Computed values

Task: estimate the PBEsol result for CrC2 in P6/mmm (remark: not the ground state).
Answer: cell volume V (3 atoms) 23.07 Å³ and volume per atom 7.691 Å³